DFT results

Formula, Space group, Functional, Permittivity at 633 nm (ε1), Permittivity at 633 nm (ε2)
YTi2Rh3, P4/mmm, r2SCAN, 3.6, 20
Ba3Ag2In3, C2/m, r2SCAN, -7.0, 11